Simulation summary

VTi<sub>3</sub>C<sub>4</sub> (#65) | r2SCAN | phonon free energy at 50 K 82 meV per atom | phonon free energy at 100 K 82 meV per atom | phonon free energy at 200 K 77 meV per atom | phonon free energy at 298 K 67 meV per atom | phonon free energy at 1000 K -137 meV per atom